First-principles data

Formula & Symmetry & Method & Remark & ΔE_f [eV/atom] \\
\hline
Sr2Pd4InAs3 & #115 & r2SCAN meta-GGA & - & -0.80 \\
Sr3CaN2Br2 & R-3m & optB88-vdW & doubtful: it includes the strain energy of another functional's geometry & -1.54 \\
HoHTe & #187 & r2SCAN meta-GGA & - & -1.33 \\
Bi2NiSbO8 & #65 & r2SCAN+U & - & -1.24 \\
wolframite-type GaNbO4 & - & DFT-LDA & doubtful: it includes the strain energy of another functional's geometry & -2.81 \\
Ca2RhGe2 & P4/mbm & r2SCAN meta-GGA & - & -0.71 \\
Sc3TiMnP5 & #160 & r2SCAN+rVV10 & - & -1.32 \\
Mn6RhSi & Fm-3m & r2SCAN meta-GGA & - & -0.20 \\
Pd2Al & #62 & DFT (PBEsol) & - & -0.84 \\
C16H24F4CuN2 & C2 & N12 & doubtful: it includes the strain energy of another functional's geometry & -0.39 \\
SrCuAl2 & R3m & r2SCAN meta-GGA & - & -0.27 \\
AgHg2NpO6 & P-1 & r2SCAN+rVV10 & - & -1.35 \\
Ba4YPu3O12 & #2 & r2SCAN+U & - & -3.38 \\
CaAg4Au & #216 & r2SCAN meta-GGA & - & -0.22 \\
Cs2CuNbSe4 & #70 & r2SCAN+D3 & - & -1.14 \\
BaCu3InS4 & #40 & r2SCAN meta-GGA & - & -0.90 \\
FeTe2O5Br & #14 & PBE+D3 & D3 may have made this false & -1.00 \\
LiGeBiTe3 & #156 & DFT (PBEsol) & - & -0.36 \\
WPd2Au & #166 & r2SCAN meta-GGA & - & 0.00 \\
Rb2KNaCu2P2 & #6 & TPSS & doubtful: it includes the strain energy of another functional's geometry & -0.26 \\
BaSr2O3 & #71 & MACE-MPA-0 (machine-learned potential) & - & -2.62 \\
CuRhTe4 & #10 & r2SCAN0 & - & -0.37 \\
BaCuHg2F8 & #2 & r2SCAN meta-GGA & - & -2.27 \\
K2Te & P42/mnm & r2SCAN meta-GGA & - & -1.11 \\
BiSc2AlTe5 & #11 & r2SCAN+rVV10 & - & -0.96 \\
LaPdCuSi2 & I-4m2 & r2SCAN meta-GGA & - & -0.79 \\
Sc2ZrPt3 & #71 & r2SCAN meta-GGA & - & -1.27 \\
BaCa2Ir & Cmcm & r2SCAN+rVV10 & - & -0.22 \\
Sc2PtZn3 & #69 & r2SCAN meta-GGA & - & -0.67 \\
InAsTe3 & #160 & r2SCAN+rVV10 & - & -0.16 \\
Ta2Co2AlP & #122 & DFT (PBEsol) & - & -0.57 \\
K2LiNpSe4 & #10 & r2SCAN+rVV10 & - & -1.41 \\